Simulation summary

* TiNb4Se10 [Pm, No. 6]: r²SCAN+rVV10 ΔEf -1.0 eV atom⁻¹
* AlB2-type ThNi2: DFT-r2SCAN ΔEf -0.4 eV atom⁻¹